{"formula": "KPrGeS4", "sg": "P21", "xc": "r²SCAN+rVV10", "electron mass (along b) [m_e]": 0.61, "electron mass (at 3° from a) [m_e]": 1.3, "electron mass (at 3° from the normal to the ab plane) [m_e]": 14}
{"formula": "AuAsAt", "sg": "P1̄", "xc": "r²SCAN+rVV10", "hole density of states mass [m_e]": 0.97, "effective density of valence states at 300 K [per cm³]": 2.4e+19, "distance to the next valence band [eV]": 0.65}
{"formula": "HfSnCl6", "sg": "P-31c", "xc": "r²SCAN+rVV10 shifted to the HSE06 gap", "refractive index at 589 nm (across c)": 2.10, "refractive index at 589 nm (along c)": 1.94}
{"formula": "C4H12CaO10", "sg": "P-1", "case": "holes", "xc": "r²SCAN+SOC", "remark": "The holes are so heavy that they may hop rather than move in bands, which the calculation assumes", "Seebeck coefficient at 300 K (doping 1e+18 per cm³) [μV/K]": 699, "Seebeck coefficient at 300 K (doping 1e+19 per cm³) [μV/K]": 501, "Seebeck coefficient at 300 K (doping 1e+20 per cm³) [μV/K]": 302, "Seebeck coefficient at 300 K (doping 1e+21 per cm³) [μV/K]": 99}
{"formula": "Na₂TeBr₄I₂", "sg": "I4/m", "xc": "r2SCAN", "volume [Å³/atom]": 37.3}
{"formula": "CaMgSi", "sg": "Pnma", "case": "Mg vacancy, in the growth that favours it most", "xc": "r²SCAN with HSE06 band edges", "formation energy with Fermi level in mid gap [eV]": 1.34}
{"formula": "BaCaPtSi₃", "sg": "Fmmm", "xc": "r2SCAN", "states at Fermi level with spin-orbit coupling [per eV per atom]": 0.37}
{"formula": "Sc₂IrGe₂", "sg": "P4/mbm", "xc": "r2SCAN", "electrons per atom (filled shells, Sc 3d)": 1.9, "band centre from the Fermi level (filled shells, Sc 3d) [eV]": -2.15, "electrons per atom (filled shells, Ir 5d)": 8.1, "band centre from the Fermi level (filled shells, Ir 5d) [eV]": -2.93, "electrons per atom (filled shells, Ge 4s)": 1.3, "band centre from the Fermi level (filled shells, Ge 4s) [eV]": -9.54}
{"formula": "BaNiSe₂", "sg": "P4/nmm", "xc": "r2SCAN", "nearest neighbours (Ni–Se) [Å]": 2.41, "nearest neighbours (Ba–Se) [Å]": 3.27}
{"formula": "In3Bi6SbAs2", "sg": "C2/m", "xc": "PET-MAD-S 1.6 (machine-learned potential)", "formation energy [eV/atom]": 0.10}
{"formula": "Ti₂Al", "sg": "P6₃/mmc", "xc": "PET-OMAD-S (machine-learned potential)", "volume [Å³/atom]": 16.1}
{"formula": "Cd2Zn4TeSSe4", "sg": "P1", "xc": "PBEsol", "remark": "doubtful", "mean electronic relative permittivity": 7.779, "long-wavelength refractive index (mean over directions)": 2.789}
{"formula": "La₆CoRu", "sg": "R3̄", "xc": "r2SCAN", "plasma frequency [eV]": 2.39, "rms Fermi velocity [×10⁵ m/s]": 2.93, "resistivity times mean free path [×10⁻¹⁶ Ω m²]": 27.0, "lowest plasma frequency [eV]": 2.27, "highest plasma frequency [eV]": 2.61, "resistivity times mean free path along best axis [×10⁻¹⁶ Ω m²]": 23.2}
{"formula": "CaMg₄S₅", "sg": "C2/m", "case": "300 K", "xc": "r2SCAN", "frequency below which heat is carried in 100 nm grains (50%) [cm-1]": 126, "frequency below which heat is carried in 100 nm grains (90%) [cm-1]": 253}
{"formula": "Nb₃GaC₂", "sg": "P6₃/mmc", "xc": "r2SCAN", "nearest neighbours (Nb–C) [Å]": 2.19, "nearest neighbours (Nb–Ga) [Å]": 2.83}
{"formula": "Cs₂CoS₂F", "sg": "P3̄m1", "case": "+2.25% strain applied along the [0001] axis", "xc": "LDA", "energy relative to the unstrained cell [meV/atom]": 3.174, "uniaxial stress, positive in tension [GPa]": 2.209}
{"formula": "Rb6Au2I3Br", "sg": "C2/m", "xc": "r2SCAN", "Frohlich binding (hole) [meV]": 138, "Frohlich binding (electron) [meV]": 51}
{"formula": "MnSc2TeO8", "sg": "Cmmm", "case": "at 300 K", "xc": "r²SCAN+U", "lattice thermal conductivity within one 100 nm grain (a) [W/(m K)]": 12, "lattice thermal conductivity within one 100 nm grain (b) [W/(m K)]": 8.6, "lattice thermal conductivity within one 100 nm grain (c) [W/(m K)]": 17}
{"formula": "Au2SbTe2", "sg": "P-3m1", "xc": "r²SCAN+rVV10", "calculated band gap with spin-orbit coupling [eV]": 0.00}
{"formula": "Ag₃SiF₇", "sg": "Cm", "xc": "LDA", "remark": "doubtful", "hole mass (harmonic mean over directions) [m_e]": 2.919}
{"formula": "Ba₀.₅Sr₀.₅HfO₃/KTaO₃ heterostructure on SrHf₀.₅Sn₀.₅O₃(001)", "xc": "a dielectric-dependent hybrid+SOC", "remark": "this method failed a lab check: barrier for electrons", "electron barrier from the first layer into the second [eV]": -2.035}
{"formula": "spinel Mg₂GeO₄(110) with a cubic Cu₃NbSe₄(110) overlayer", "xc": "r²SCAN+rVV10 with HSE06 band edges", "valence offset (film less substrate) [eV]": 2.65, "conduction offset (film less substrate) [eV]": -0.45}
{"formula": "Rb2Ag(CO3)2", "sg": "C2/m", "xc": "r2SCAN", "hole mass (along b) [m_e]": 0.17}
{"formula": "SiSF₂", "sg": "Pnna", "xc": "r²SCAN+rVV10", "gap slope with pressure [meV/GPa]": -371, "calculated gap slope with log volume [eV]": 2.79, "calculated least direct gap slope with log volume [eV]": 2.79, "hydrostatic bulk modulus [GPa]": 7.5}